[r2SCAN] Ba2(HF)3(AsF6)(BF4)2F (P63/mmc, #194): splitting of the top two valence bands = 0.00 eV
[r2SCAN] NaLi8NSe3 (Pm-3m): splitting of the top two valence bands = 0.00 eV
[r2SCAN+rVV10] CsTlPbBr6 (P312, #149): splitting of the top two valence bands = 0.54 eV
[r2SCAN] TlTiVO6 (P42nm, #102): splitting of the top two valence bands = 0.27 eV
[r2SCAN+rVV10] KTlHgSe2 (Pccm, #49): splitting of the top two valence bands = 0.37 eV
[r2SCAN] CsBeF3 (Pnma, #62): splitting of the top two valence bands = 0.00 eV
[r2SCAN+rVV10] K3OBr (Pm-3m, #221): splitting of the top two valence bands = 0.00 eV
[r2SCAN] SrBiO(AsO4) (P-1, #2): splitting of the top two valence bands = 0.42 eV
[r2SCAN] hexagonal lanthanum oxysulfide: splitting of the top two valence bands = 0.00 eV
[r2SCAN+rVV10] Ca3S2Cl2 (C2/m, #12): splitting of the top two valence bands = 0.00 eV
[r2SCAN+rVV10] Tl3La2HoS6 (C2/m, #12): splitting of the top two valence bands = 1.04 eV
[r2SCAN+rVV10] C23H13NO2 (P21/m): splitting of the top two valence bands = 0.00 eV
[r2SCAN+rVV10] Cs2NaLuBi2 (Ibam): splitting of the top two valence bands = 0.53 eV
[r2SCAN+rVV10] TmCdInCl6 (P-31c, #163): splitting of the top two valence bands = 0.36 eV
[r2SCAN] Rb3DyTm2O6 (C2/m): splitting of the top two valence bands = 0.00 eV
[r2SCAN+rVV10] (H3O)2SiF6·2H2O (P21/c, #14): splitting of the top two valence bands = 0.00 eV
[r2SCAN] BaLa2ZnO5 (I4/mcm, #140): splitting of the top two valence bands = 0.00 eV
[r2SCAN+rVV10] C25H25BrO5 (P1, #1): splitting of the top two valence bands = 0.06 eV